DFT results

formula & symmetry & method & remark & result \\
\hline
Fe6AlGe & P4/mmm, no. 123 & MACE-MPA-0 (machine-learned potential) & - & cell volume V 96.05 Å³; number of atoms in the cell 8 \\
CuPt-ordered GaAlAs2 & - & GFN1-xTB (tight binding) & - & volume of the conventional unit cell (hexagonal axes) 273.9 Å³; number of formula units Z 3 \\
NbAl6 & C2/m, no. 12 & DFT-r2SCAN & - & conventional cell volume 228.7 Å³; number of atoms in the cell 14; volume per atom 16.34 Å³ \\
L12 lanthanum tristannide & - & r2SCAN+rVV10 & - & unit cell volume (4 atoms) 108.8 Å³; volume per atom 27.20 Å³ \\
CsScS2 & P-3m1, no. 164 & rev-vdW-DF2 & - & unit cell volume (4 atoms) 102.5 Å³ \\
AlNbBr8 & Cmcm & r2SCAN+rVV10 & - & volume of the conventional unit cell (Z = 4) 1264 Å³ \\
Fe7Cu & Fm-3m, no. 225 & DFT-PBEsol & doubtful & conventional cell volume (32 atoms) 336.4 Å³; volume per atom 10.51 Å³ \\
Al3B5N8 & P3m1, no. 156 & DFT (LDA) & - & volume of the conventional unit cell (Z = 1) 152.1 Å³ \\
wilkmanite (trinickel tetraselenide) & - & r2SCAN+rVV10 & - & unit cell volume (14 atoms) 233.5 Å³ \\
Mg7Ga4 & P-6m2, no. 187 & DFT-r2SCAN & - & unit cell volume 219.9 Å³; number of atoms in the cell 11; volume per atom 19.99 Å³ \\
Ca2IrNiO6 & I4/m & DFT-HSE06 & doubtful: the run may have ended in a false, metastable or unconverged electronic or spin state & unit cell volume 220.0 Å³; number of atoms in the cell 20 \\
Ba2CaSeO6 & Fm-3m & DFT-PBEsol & - & unit-cell volume 542.8 Å³; number of atoms in the cell 40; volume per atom 13.57 Å³ \\
zinc-blende cadmium selenide & - & DFT-PBEsol & - & conventional cell volume (Z = 4) 225.8 Å³; volume per atom 28.23 Å³ \\
V3Sb7 & Im-3m & DFT-PBEsol & - & volume of the unit cell (40 atoms) 846.0 Å³; volume per atom 21.15 Å³ \\
CuBe2GaSe4 & I-4 & DFT-HSE06 & - & cell volume (Z = 2) 310.2 Å³ \\
InGa2AlSb4 & Pmm2, no. 25 & DFT-PBEsol & - & unit-cell volume 241.5 Å³; number of formula units Z 1; volume per atom 30.18 Å³ \\
Y3InO6 & Ia-3, no. 206 & DFT-r2SCAN & - & conventional cell volume 1160 Å³; number of formula units Z 8 \\
MgCd2Hg2Te5 & Imm2, no. 44 & MACE-MPA-0 (machine-learned potential) & - & cell volume V 730.1 Å³; number of atoms in the cell 20 \\
rock-salt cesium fluoride & Fm-3m, no. 225 & B3LYP & - & cell volume 231.8 Å³; number of formula units Z 4 \\
tungsten sulfoselenide & R3m, no. 160 & r2SCANh & - & unit-cell volume (hexagonal axes, Z = 3) 182.2 Å³; volume per atom 20.25 Å³ \\
Mg3Zn3S2Se4 & P3m1, no. 156 & DFT-HSE06 & - & conventional cell volume (Z = 1) 281.6 Å³ \\
CaMgZnAs2 & P2/m, no. 10 & DFT-r2SCAN & - & cell volume V 220.3 Å³; number of atoms in the cell 10; volume per atom 22.03 Å³ \\
Cd3ZnSTe3 & Amm2, no. 38 & HISS & - & unit cell volume 489.6 Å³; number of formula units Z 2 \\
disodium tellurite & P321, no. 150 & MACE-MPA-0+D3(BJ) (machine-learned potential) & - & cell volume V 179.8 Å³; number of formula units Z 2 \\